At the PET-OMat-S (machine-learned potential) level, Ti2WC2 in R3m, no. 160 shows a B_0 of 227 GPa. At the r²SCAN+rVV10 level, TlIn5Se7 in P21/m, no. 11 shows an energy above the ground-state hull of 0.0 meV/atom, an energy of cohesion of 3.33 eV atom⁻¹, a crystal density of 6.54 g/cm^3 and a ΔE_f with SOC of -0.663 eV atom⁻¹. At the DD-r²SCANH with spin-orbit coupling level, scheelite-type AgTcO4 shows a theoretical energy band gap of 3.16 eV. At the r2SCAN meta-GGA level, Na3UN3 in I4/mcm, no. 140 shows a B_0 of 78 GPa. According to r2SCAN meta-GGA, La6NbO12 in R-3, no. 148 has a Nb NQCC (absolute value) of 65.7 MHz and a frequency of the uppermost Nb NQR line of 11.0 MHz. At the r2SCAN meta-GGA level, Mg4Pd3Ag in R-3m shows a L* of 86, a redness (a*) of 7, a b* value of 17 and a metric chroma C*_ab of 18. According to r2SCAN meta-GGA, ZrCo2Ni4 in I4/mmm has a theoretical energy band gap of 0.00 eV. According to DFT-LDA, BiTeS in C2/m, no. 12 (ε_[010] = +3.6%, uniaxial) has a V/N of 29.6 Å³/atom. According to r2SCAN meta-GGA, Co3MnTe4 in P-43m, no. 215 has a heat of formation of -0.12 eV atom⁻¹. According to HSE06 hybrid DFT, MgHgZn2S4 in I-42m, no. 121 has a theoretical minimum vertical gap between the valence and conduction bands of 2.73 eV. At the DFT-LDA level, PbCd5Te3S3 in P1 (remark: doubtful: it includes the strain energy of another functional's geometry) shows a mixing energy relative to PbCd5S6 and PbCd5Te6 in the R3 structure of -9.204 meV/atom. At the GGA-PBEsol level, La5YAu4In2 in I4mm (on the lattice of La5YAu4Ag2) shows a lowest zone-centre optic mode frequency (negative when imaginary) of 24.12 cm^-1.